| Formula | Symmetry | Functional | Single-crystal elastic constant C11 [GPa] | Single-crystal elastic constant C12 [GPa] | Single-crystal elastic constant C13 [GPa] | Single-crystal elastic constant C22 [GPa] | Single-crystal elastic constant C23 [GPa] | Single-crystal elastic constant C33 [GPa] |
|---|---|---|---|---|---|---|---|---|
| phosphorus trioxide | P21, #4 | r2SCAN+rVV10 | 78.3 | 17.5 | 19.5 | 94.1 | 7.2 | 20.4 |